Simulation summary

formula & symmetry & system & theory & remark & γ_surf [J m⁻²] \\
\hline
AgCo₄Se₈ & F4̄3m, no. 216 & (001) face, 14.9-Å-thick slab & r²SCAN+rVV10 & doubtful: it includes the strain energy of another functional's geometry & 0.5 \\
Al₆Ni & R3̄, no. 148 & (112̄0) face, 11.0-Å-thick slab & PET-OMat-S (machine-learned potential) & - & 0.9 \\
Al₈Mn₄Ca & I4/mmm, no. 139 & (100) face & DFT-r2SCAN & - & 1.3 \\
BiZr2O2 & I4/mmm & (103) surface & r²SCAN+rVV10 & - & 1.2 \\